Calculated properties

crystal  space group  functional  volume of the unit cell (14 atoms) [Å³]
Br2Cl2GeNa2  Cmmm, no. 65  HSE06  386.1